{"formula": "cubic Mg2O", "sg": "No. 227", "xc": "r2SCAN", "unit cell volume [Å³]": 641.8, "number of formula units Z": 16}
{"formula": "monoclinic HfAgPO5", "sg": "No. 15", "xc": "PBEsol", "unit cell volume [Å³]": 421.5, "number of formula units Z": 4}
{"formula": "tetragonal NiHf2", "sg": "No. 140", "xc": "LDA", "unit cell volume (12 atoms) [Å³]": 198.5}
{"formula": "monoclinic Al2Li2SiS6", "sg": "No. 9", "xc": "r2SCAN", "unit cell volume [Å³]": 908.3, "number of formula units Z": 4, "volume per atom [Å³]": 20.64}